First-principles data

Within r²SCAN, Pt5GaSb [P4/mmm] is found to have an average Bader volume of Pt of 18.1 Å^3, an average Bader volume of Ga of 10.3 Å^3 and an average Bader volume of Sb of 16.8 Å^3. Within HSE06 + SOC, electrons in Sr2Cu2S3 [C2/m] is found to have a thermoelectric power (TEP) at 600 K with doping of 1e+18 per cubic centimetre of -565 μV/K, a thermoelectric power (TEP) at 600 K with doping of 1e+19 per cubic centimetre of -368 μV/K, a thermoelectric power (TEP) at 600 K with doping of 1e+20 per cubic centimetre of -183 μV/K and a thermoelectric power (TEP) at 600 K with doping of 1e+21 per cubic centimetre of -47 μV/K.